First-principles data

ZrPt2Ni (P4/mmm); PBEsol+DMFT; linear specific heat coefficient γ 2.928 mJ/(mol K²)
CoNiCuSn (Amm2), 1 + 1 superlattice; PBEsol+DMFT; linear specific heat coefficient γ 10.276 mJ/(mol K²)